First-principles data

According to r²SCAN+rVV10, Ba2Ca2BiAsO (I4mm) has a K0 of 46 GPa.

At the DFT-r2SCAN level, Li₂CaAl₂Ge₂ (lithium calcium aluminum germanide) (R3̄m) shows a maximum ρλ over the transport axes of 97.7 ×10⁻¹⁶ Ω m².

According to DFT-r2SCAN, Na₂YF₆ (sodium yttrium fluoride) (P6̄2m) has an interband contribution to ε2 at 0.5 eV of 9.8, an interband contribution to ε2 at 0.75 eV of 7.5, an interband contribution to ε2 at 1 eV of 4.7, an interband contribution to ε2 at 1.25 eV of 0.91, an interband contribution to ε2 at 1.5 eV of 0.34 and an interband contribution to ε2 at 2 eV of 0.15.

At the DFT-r2SCAN level, ordered V₂W₀.₅Mo₂.₅ (P4/mmm) shows a rigidity modulus of 80.9 GPa, an E of 219 GPa, a Poisson's ratio (μ) of 0.35, a crystal density of 9.86 g cm⁻³, a K of 249 GPa and a universal elastic anisotropy (AU) of 1.0.

According to DFT-r2SCAN, CaNi₃CuB (calcium nickel copper boride) (P6/mmm) has a mean atomic volume of 12.5 Å3/atom.

According to DFT-r2SCAN, IrPdZnIn (Pmmm) has a K0 of 178 GPa.

At the r²SCAN+rVV10 level, MnCuSb₂Se₅ (Cmc2₁) shows a ħω_p of 1.32 eV, a vF,rms of 2.13 ×10⁵ m/s, a ρλ of 69.3 ×10⁻¹⁶ Ω m², a minimum unscreened plasma frequency of 0.65 eV, an ωp,max of 1.66 eV and an electrical resistivity times electron mean free path (ρ·λ) for transport along the best axis of 44.4 ×10⁻¹⁶ Ω m².

At the DFT-HSE06 level, the random-alloy phase of Ti₀.₂₅₆Zr₀.₇₄₄S₂ (P3̄m1) shows a band gap from the valence band maximum to the conduction band edge near k = (0, 0.35, 0.33) of 1.56 eV.

According to r²SCAN+rVV10, Na4HgAs2 (R-3m) has an ab-plane hole mass of 1.1 m_e and a hole effective mass along the c axis of 1.5 m_e.

At the HSE06+D3 level, MgZn₂N₂ (magnesium zinc nitride) (P3̄m1) shows a mean atomic volume of 10.5 Å3/atom.

According to DFT-r2SCAN, InBiSbO₆ (P4₂nm) has a volume-normalized absorption cross section of a small nanosphere in water (400–700 nm) of 6.2 μm²/μm³ and a volume-normalized absorption cross section of a small nanosphere in water (700–1350 nm) of 9.4 μm²/μm³.

At the optB88-vdW level, Zr2IrPtSi2 (Pmn21) shows an electronic DOS in a window of about ±0.4 eV centered on the Fermi energy of 0.488 states/eV per atom.